| Formula | Symmetry | Theory | Computed Eg [eV] |
|---|---|---|---|
| Sc2FeCo3 | R-3m | AM05 | 0.00 |